At the DFT-PBEsol level, NbRe2 in I4/mmm, no. 139 shows a volume of the conventional unit cell of 93.12 Å³ and a number of formula units Z of 2.
According to r2SCAN+rVV10, POBr3 in Pnma, no. 62 has a volume of the unit cell of 545.0 Å³ and a number of atoms in the cell of 20.
At the DFT-PBE level, MoPdGe in P-62m, no. 189 shows a volume of the unit cell (Z = 3) of 139.1 Å³ and a volume per atom of 15.46 Å³.
At the SevenNet-l3i5 (machine-learned potential) level, HfO2 in P4_2/nmc, no. 137 shows a unit cell volume (6 atoms) of 67.51 Å³ and a volume per atom of 11.25 Å³.
At the DFT-PBE level, wurtzite BAs in P63mc shows a unit-cell volume (4 atoms) of 56.03 Å³ and a volume per atom of 14.01 Å³.
At the DFT-PBEsol level, MoWPt4 in Pmmn, no. 59 shows a unit cell volume of 179.0 Å³ and a number of formula units Z of 2.
At the DFT-PBEsol level, CaMgCu2As2 in P-3m1, no. 164 shows a conventional cell volume (Z = 1) of 106.1 Å³.
According to SG4, LuGaC in P2_1/m, no. 11 has a volume of the conventional unit cell (6 atoms) of 88.10 Å³ and a volume per atom of 14.68 Å³.
According to OFR2, Hf3FeRh2 in P4/mmm has a volume of the unit cell (Z = 1) of 98.10 Å³.
At the r2SCAN+rVV10 level, La2CoSb3 in P4mm shows a unit cell volume (Z = 12) of 1996 Å³.
At the PET-MAD-S 1.6 (machine-learned potential) level, Pd2SiGe in Pmc2_1, no. 26 shows a cell volume of 124.0 Å³ and a number of atoms in the cell of 8.
At the SevenNet-l3i5 (machine-learned potential) level, Au2Ag3In in P-6m2 shows a conventional cell volume of 113.2 Å³ and a number of formula units Z of 1.
At the DFT-r2SCAN level, Sc3Ga in I4/mmm, no. 139 shows a unit-cell volume of 169.8 Å³ and a number of atoms in the cell of 8.
At the r2SCAN+rVV10 level, CdAs2 in Pna2_1, no. 33 shows a cell volume V (Z = 4) of 324.6 Å³.
At the DFT (LDA) level, MgZnAl4O8 in F-43m, no. 216 shows a unit cell volume (56 atoms) of 516.9 Å³.
At the BEEF-vdW level, Sr4AuCu3 in Pmm2, no. 25 shows a cell volume V of 238.6 Å³ and a number of atoms in the cell of 8.